[r2SCAN] AlPt₂Si₂ in #12: density of states within about 0.2 eV of the Fermi level = 0.246 states/eV per atom, Drude plasma energy (mean over directions) = 4.983 eV, resistivity times mean free path, ρλ (mean over directions) = 16.21 10⁻¹⁶ Ω m²
[r2SCAN] Au₃InGaSn in #11: states at Fermi level with spin-orbit coupling = 0.30 per eV per atom